{"compound": "Ag1 Cr4 Cu3 O12", "space_group": "Im-3, No. 204", "method": "r²SCAN+U", "elastic constant C11 [GPa]": 379, "elastic constant C12 [GPa]": 149, "elastic constant C44 [GPa]": 96.3}